Calculated properties

1. CdCrF6 (space group R-3): r2SCAN+U electron effective mass 17.00 mₑ
2. BaCdH2O2F2 (space group Pm): HSE06+BSE E_b (lowest direct exciton) 1.090 eV, first bright exciton energy E_X 3.867 eV, RI at 589 nm (incl. excitons) 1.697
3. tetragonal Ti2CuIn (space group I4/mmm, #139): PBEsol modulus of elasticity in shear 57 GPa, Young's modulus (Y) 149 GPa
4. La4As2Cl3 (space group P-3m1): r2SCAN+rVV10 reflectivity at 450 nm 20 %, reflectivity at 550 nm 14 %, reflectivity at 633 nm 7 %, reflectivity at 650 nm 8 %